Simulation summary

Formula, Symmetry, Method, Result
K₅NaP₂, #156, SevenNet-0 (machine-learned potential), cell volume V 273.2 Å³; number of formula units Z 1; volume per atom 34.15 Å³
HfZrNbN3, I4mm, PET-OMat-S (machine-learned potential), cell volume V 139.9 Å³; number of formula units Z 2
Rb₂GeF₆, #164, SevenNet-0 (machine-learned potential), cell volume V (Z = 1) 153.2 Å³
D022 TaPd3, I4/mmm, PBEsol, cell volume V (8 atoms) 119.4 Å³